DFT results

Ga₂BiAs in I4̄2d was studied in Boltzmann equation in r2SCAN+rVV10, where its average frequency-normalised phonon broadening at 300 K from r2SCAN including dispersion interactions equals 0.9 %.